At the r2SCAN + spin-orbit coupling level, Mg2MnMoO6 (No. 1) shows a MAE/V of 0.31 MJ/m³, an anisotropy energy E_ani of 0.10 meV per magnetic atom, a magnetic anisotropy field H_K of 1.4 T, a magnetic hardness parameter √(K/(μ₀M_s²)) of 1.12, a BH_max limit of 61 kJ/m³ and a μ₀M_spin of 0.55 T. At the r2SCAN+U and HSE06 level, Co(VO)2(PO4)2·4H2O (P-1) shows a static dielectric constant of 5.8.